Computed values

Co7(CO3)(P2O7)3 [P-1] was studied in r2SCAN+U, where its average potential for lithium uptake down to 1.5 V equals 2.77 V, its specific capacity Q for Li at potentials ≥ 1.5 V equals 485 mAh/g, its volumetric change when discharged against lithium to a 1.5 V cut-off equals 30 % and its share of the capacity that could be charge-compensated by complete reduction of cobalt equals 78 %.